Q: What does r2SCAN give for LiMg2OsH7 [P63/mmc]?
A: The ΔE_hull is 0.0 meV atom⁻¹, the cohesive energy Ec is 3.09 eV atom⁻¹, the mass per unit volume is 4.12 g/cc and the heat of formation with spin-orbit effects included is -0.410 eV atom⁻¹.

Task: estimate the r2SCAN+rVV10 result for BaIn2Te4 [Cccm].
Answer: ΔE_hull 0.0 meV atom⁻¹, cohesive energy Ec 3.46 eV atom⁻¹, mass per unit volume 5.51 g/cc and heat of formation with spin-orbit effects included -0.954 eV atom⁻¹

Q: What does r2SCAN+U give for Rb4Y3PuO8 [R-3m]?
A: The ΔE_hull is 0.0 meV atom⁻¹ and the mass per unit volume is 5.83 g/cc.

Task: estimate the r2SCAN+U result for LiZn2Mn3O8 [C2/m, #12].
Answer: ΔE_hull 6 meV atom⁻¹ and mass per unit volume 5.09 g/cc

Task: estimate the r2SCAN result for aluminum nitride [R3m, #160].
Answer: ΔE_hull 16 meV atom⁻¹, cohesive energy Ec 5.81 eV atom⁻¹ and mass per unit volume 3.26 g/cc
Experiment gives AlN (wurtzite, P63mc) a cohesive energy of 5.8 eV per atom and a density of 3.26 g/cm³ (300 K).

Q: What does r2SCAN+rVV10 give for Cs3PmEr2S6 [C2/m, #12] (remark: 4f levels left out)?
A: The ΔE_hull is 6 meV atom⁻¹ and the mass per unit volume is 5.15 g/cc.

Q: What does r2SCAN+rVV10 give for Hg4MnTe5 [I-4, #82]?
A: The ΔE_hull is 9 meV atom⁻¹, the cohesive energy Ec is 2.13 eV atom⁻¹, the mass per unit volume is 7.33 g/cc and the heat of formation with spin-orbit effects included is -0.245 eV atom⁻¹.

Task: estimate the r2SCAN+rVV10 result for C5H5CoN7O2 [P21/c].
Answer: ΔE_hull 370 meV atom⁻¹, cohesive energy Ec 4.75 eV atom⁻¹ and mass per unit volume 2.09 g/cc

Task: estimate the r2SCAN result for Ca3C3S [Cm, #8].
Answer: ΔE_hull 79 meV atom⁻¹, cohesive energy Ec 5.40 eV atom⁻¹ and mass per unit volume 2.56 g/cc

Q: What does r2SCAN give for K3Sr2TaO6 [C2/m, #12]?
A: The ΔE_hull is 0.0 meV atom⁻¹, the cohesive energy Ec is 5.23 eV atom⁻¹, the mass per unit volume is 4.82 g/cc and the heat of formation with spin-orbit effects included is -2.632 eV atom⁻¹.

Q: What does r2SCAN+U+rVV10 give for Sr3MnBr8 [C222, #21]?
A: The ΔE_hull is 84 meV atom⁻¹ and the mass per unit volume is 3.57 g/cc.

Task: estimate the r2SCAN+rVV10 result for CsInGeCl6 [P312, #149].
Answer: ΔE_hull 63 meV atom⁻¹, cohesive energy Ec 3.19 eV atom⁻¹ and mass per unit volume 2.93 g/cc

Q: What does r2SCAN give for Li4OsH6 [R-3c, #167]?
A: The ΔE_hull is 0.0 meV atom⁻¹, the cohesive energy Ec is 3.06 eV atom⁻¹, the mass per unit volume is 3.80 g/cc and the heat of formation with spin-orbit effects included is -0.469 eV atom⁻¹.

Task: estimate the r2SCAN+U result for K3Fe5(PO4)6 [C2/c].
Answer: ΔE_hull 0.0 meV atom⁻¹ and mass per unit volume 2.96 g/cc

Q: What does r2SCAN give for Sr2GeS8O28 [P21/c]?
A: The ΔE_hull is 0.0 meV atom⁻¹, the cohesive energy Ec is 4.49 eV atom⁻¹ and the mass per unit volume is 2.82 g/cc.

Task: estimate the r2SCAN result for BaSc2(P2O7)2 [P-1, #2].
Answer: ΔE_hull 0.0 meV atom⁻¹, cohesive energy Ec 6.01 eV atom⁻¹ and mass per unit volume 3.15 g/cc